MgLi2Cl4 (space group Cmmm)
functional: HSE
remark: doubtful
hole mass (harmonic mean over directions): 1.651 m_e